Simulation summary

Measurements on VF3 (hexagonal, R-3c) find a density of 3.363 g/cm³. Calculations on vanadium trifluoride (Pnma) with r2SCAN+U+rVV10 yield a calculated density of 3.63 g/cm³ and a formation energy with respect to competing phases of -129 meV atom⁻¹.